Computed values

With r2SCAN with HSE06 band edges, we obtain for Vac_F in GaAlF6 in R-3 (growth conditions most conducive to defect formation) a charge-state +1 formation energy (E_F at the VB maximum) of -4.13 eV, a charge-state 0 formation energy (E_F at the VB maximum) of 2.38 eV and a charge-state -1 formation energy (E_F at the VB maximum) of 8.90 eV.
Calculations on In_Cd in cadmium pyroborate (Cd2B2O5) in P-1 (Wyckoff 2i, x = 0.25, y = 0.78, z = 0.63, growth conditions giving the defect its lowest formation energy) with r2SCAN with HSE06 band edges yield a charge-state +1 formation energy (E_F at the VB maximum) of -2.62 eV and a charge-state -1 formation energy (E_F at the VB maximum) of 5.66 eV.
Calculations on Sb_Ge in germanium disulfide (GeS2) in P4_2/nmc (growth conditions most conducive to defect formation) with r2SCAN+rVV10 with HSE06 band edges yield a charge-state +1 formation energy (E_F at the VB maximum) of 0.24 eV, a charge-state 0 formation energy (E_F at the VB maximum) of 1.36 eV and a charge-state -1 formation energy (E_F at the VB maximum) of 2.72 eV.
With r2SCAN with HSE06 band edges, we obtain for Co on Sc's site in ScVO4 in Cmcm (in the growth that favours it most) (remark: further charges may be stable) a charge-state +2 formation energy (E_F at the VB maximum) of -1.17 eV, a charge-state +1 formation energy (E_F at the VB maximum) of -0.61 eV, a charge-state 0 formation energy (E_F at the VB maximum) of 0.79 eV and a charge-state -1 formation energy (E_F at the VB maximum) of 3.14 eV.
Calculations on Vac_Al in BaSr2AlO4F in I4/mcm (growth conditions most conducive to defect formation) with r2SCAN with HSE06 band edges yield a charge-state -3 formation energy (E_F at the VB maximum) of 9.64 eV.
Calculations on Ge vacancy in Ge2SeS in Pmc21 (site 2b at 0.5 0.36 0.25, in the growth that favours it most) with r2SCAN+rVV10 with HSE06 band edges yield a charge-state -2 formation energy (E_F at the VB maximum) of 1.87 eV.
With r2SCAN with HSE06 band edges, we obtain for Sc_i in calcite-type scandium borate (growth conditions most conducive to defect formation) a charge-state +3 formation energy (E_F at the VB maximum) of -7.43 eV, a charge-state +2 formation energy (E_F at the VB maximum) of -3.09 eV, a charge-state 0 formation energy (E_F at the VB maximum) of 8.00 eV and a charge-state -1 formation energy (E_F at the VB maximum) of 13.57 eV.
Calculations on H_i in Cd4Te3S in Pmm2 (growth conditions most conducive to defect formation) with r2SCAN+rVV10 with HSE06 band edges yield a charge-state +1 formation energy (E_F at the VB maximum) of 0.72 eV and a charge-state -1 formation energy (E_F at the VB maximum) of 2.94 eV.
With r2SCAN with HSE06 band edges, we obtain for P_Ga in Ga7AlP8 in F-43m (lattice site 4a (0 0 0), growth environment most favourable for its incorporation) a charge-state +2 formation energy (E_F at the VB maximum) of -0.29 eV, a charge-state +1 formation energy (E_F at the VB maximum) of 0.66 eV, a charge-state 0 formation energy (E_F at the VB maximum) of 1.96 eV, a charge-state -1 formation energy (E_F at the VB maximum) of 3.91 eV and a charge-state -2 formation energy (E_F at the VB maximum) of 6.25 eV.
With r2SCAN+rVV10 with HSE06 band edges, we obtain for H_i in ScPSe3S in P-1 (growth conditions most conducive to defect formation) a charge-state +1 formation energy (E_F at the VB maximum) of 0.26 eV, a charge-state 0 formation energy (E_F at the VB maximum) of 2.20 eV and a charge-state -1 formation energy (E_F at the VB maximum) of 2.87 eV.
With r2SCAN+rVV10 with HSE06 band edges, we obtain for H_i in CsTmS2 in R-3m (growth conditions most conducive to defect formation) a charge-state +1 formation energy (E_F at the VB maximum) of 0.09 eV and a charge-state -1 formation energy (E_F at the VB maximum) of 4.07 eV.
Calculations on Mg_Cu in Cu4Zr7S16 in R3m (lattice site 3a (0 0 0.29), growth environment most favourable for its incorporation) with r2SCAN with HSE06 band edges (remark: Its formation energy is below zero at every Fermi level, so either the crystal takes up this defect in bulk, or a competing phase that would limit it isn't listed) yield a charge-state +1 formation energy (E_F at the VB maximum) of -1.48 eV and a charge-state 0 formation energy (E_F at the VB maximum) of -0.40 eV.
With r2SCAN with HSE06 band edges, we obtain for Vac_F in Na3Sn2ClF6 in R-3c (growth conditions most conducive to defect formation) a charge-state +1 formation energy (E_F at the VB maximum) of -1.37 eV, a charge-state 0 formation energy (E_F at the VB maximum) of 1.10 eV and a charge-state -1 formation energy (E_F at the VB maximum) of 5.15 eV.
Calculations on Ge_P in cadmium diphosphide (CdP2) in I4_122 (growth conditions most conducive to defect formation) with r2SCAN with HSE06 band edges (remark: further charges may be stable) yield a charge-state +1 formation energy (E_F at the VB maximum) of 1.28 eV, a charge-state 0 formation energy (E_F at the VB maximum) of 1.60 eV and a charge-state -1 formation energy (E_F at the VB maximum) of 1.75 eV.
Calculations on P_Si in zircon-type cerium(IV) silicate (growth conditions most conducive to defect formation) with r2SCAN with HSE06 band edges (remark: further charges may be stable; Its formation energy is below zero at every Fermi level, so either the crystal takes up this defect in bulk, or a competing phase that would limit it isn't listed) yield a charge-state +1 formation energy (E_F at the VB maximum) of -2.77 eV and a charge-state 0 formation energy (E_F at the VB maximum) of -0.35 eV.
With r2SCAN with HSE06 band edges, we obtain for Vac_Cu in lanthanum copper oxyselenide (LaCuOSe) in P4/nmm (growth conditions most conducive to defect formation) a charge-state 0 formation energy (E_F at the VB maximum) of 0.44 eV and a charge-state -1 formation energy (E_F at the VB maximum) of 0.47 eV.